Calculated properties

When Na₂BrF₈ (space group C2/m) is calculated with DFT-r2SCAN, the μ_0M_s is 0.076 T. We ran DFT-r2SCAN on RuSrTeO₆ (space group P312) (under uniaxial strain of -0.8% in the [0001] direction) and found that its lowest optical-branch frequency at the BZ center (negative for an imaginary mode) is 126.4 cm^-1. We ran DFT-r2SCAN on FeB-type hafnium monoboride and found that its shear modulus is 174 GPa, its Young's modulus (Y) is 406 GPa, its Poisson's ratio ν is 0.17, its D_calc is 12.2 g/cm³, its bulk modulus of elasticity is 203 GPa and its Ranganathan–Ostoja-Starzewski anisotropy index is 0.13. When it is measured, the density is 12.19 g/cm³ (orthorhombic, theoretical density). When ordered Mg₀.₅Zn₀.₅Te (space group Pmn2₁) is calculated with r²SCAN+rVV10, the conduction-band density-of-states effective mass is 0.27 m_0, the effective density of states in the conduction band at 300 K is 3.5e+18 cm⁻³, the energy separation to the next conduction band is 0.00 eV, the effective mass of a hole (m*_h) is 0.91 m_0, the valence-band density-of-states effective mass is 1.1 m_0 and the effective valence band density of states (300 K) is 3e+19 cm⁻³. When PtNa₂C₂ (space group P3̄m1) is calculated with r²SCAN+rVV10, the atomic volume is 17.7 Å³ per atom. When Ba3Zr2VO9 (space group C2/m) (at 600 K) is calculated with r²SCAN+U, the third-order force as a percentage of the second-order force for classical thermal displacements is 20, the percent 4-phonon contribution to τ⁻¹ of heat-carrying phonons is 13 and the wave-like tunneling share of κ_L in percent is 31. When Y7MnCl12 (space group R-3) is calculated with r²SCAN+rVV10, the energy above the convex hull is 78 meV per atom, the E_coh per atom is 4.62 eV/atom and the D_calc is 3.33 g/cm³. We ran DFT-PBEsol on Sr₃BrCl₅ (space group Amm2) (lattice parameters set to Ba₃BrCl₅ values) (remark: without LO-TO splitting) and found that its highest phonon wavenumber at q = 0 (without LO–TO splitting) is 192 cm^-1. When VLi₄Cl₆F (space group R3m) is calculated with r²SCAN+U shifted to the HSE06 gap, the static refractive index n(0) is 1.64, the ε_∞ is 2.70, the index of refraction n for 589 nm light is 1.67, the Abbe number is 26, the optical absorption edge at 1 μm⁻¹ (direct transitions only) is 3.14 eV and the calculated offset of the absorption onset above the band gap is 0.20 eV. We ran rev-vdW-DF2 on NaTlO (space group R-3m) (remark: without LO-TO splitting) and found that its highest phonon wavenumber at q = 0 (without LO–TO splitting) is 364 cm^-1. We ran DFT-r2SCAN on SnPtSr₂O₆ (space group P2₁/c) and found that its energy above the convex hull is 31 meV per atom, its E_coh per atom is 5.03 eV/atom, its D_calc is 7.57 g/cm³ and its formation energy with SOC is -2.081 eV/atom. We ran DFT-r2SCAN on ZrCrCuS₄ (space group Imma) and found that its band gap pressure coefficient is -24.6 meV/GPa, its calculated volumetric deformation potential of the energy gap is 2.21 eV, its calculated volume deformation potential of the minimum direct band gap is 2.21 eV, its normalized volume derivative of the magnetic moment, (V/M)(dM/dV) is 0.43 and its bulk modulus of elasticity is 89.8 GPa. When Zr₇Cs₂CI₁₈ (space group R3̄) is calculated with r²SCAN with spin–orbit coupling, the r2SCAN-calculated gap including spin-orbit effects is 0.10 eV. When PTO (PbTiO₃) (space group P2₁/m) is calculated with DFT-HSE06, the calculated fundamental gap including spin–orbit effects is 3.86 eV and the calculated lowest direct energy gap with spin–orbit effects is 3.86 eV. When β-antimony tribromide is calculated with r²SCAN+rVV10, the hole mass parallel to the c-axis is 1.4 m_0, the hole effective mass along the b axis is 1.5 m_0 and the m_h* along a is 4.8 m_0. When Sn₃Ga₃Nb₁₀ (space group Fmm2) is calculated with DFT-r2SCAN, the ε″ (interband, 3 eV) is 16 and the ε″ (interband, 5 eV) is 8.1.